Calculated properties

orthorhombic OsCsO4 (Pbcn, orthorhombic)
functional: r2SCAN+rVV10
E_f: -1.39 eV per atom